1. orthorhombic ZrNi5 in Cmmm, no. 65, +0.8% uniaxial deformation along [010]: PBEsol lowest Γ-point phonon frequency excluding acoustic modes (imaginary reported as negative) 138.8 cm⁻¹